formula  symmetry  theory  result
Sr6SbAs2P  P21/c, no. 14  r2SCAN+rVV10  dNN(Sr–P) 2.93 angstrom; dNN(Sr–As) 3.07 angstrom; dNN(Sr–Sb) 3.15 angstrom
Ti5Pd6Al intermetallic  Cmmm, no. 65  r2SCAN  dNN(Pd–Al) 2.68 angstrom; dNN(Ti–Pd) 2.72 angstrom
Ta2Pd3Pt2 intermetallic  C2/m, no. 12  r2SCAN  nearest-neighbour Pd–Pd distance 2.73 angstrom; nearest-neighbour Pt–Pt distance 2.73 angstrom; dNN(Ta–Pd) 2.74 angstrom
Sr3AgIn intermetallic  Cmcm, no. 63  r2SCAN  dNN(Sr–In) 3.38 angstrom; dNN(Sr–Ag) 3.40 angstrom